formula  symmetry  method  D_calc [g/cm³]  energy relative to competing phases [meV/atom]  cohesive energy Ec [eV/atom]  DOS at the Fermi level [per eV per atom]
Li3TlBi2  P-3m1  r2SCAN  7.86  71  2.26  0.41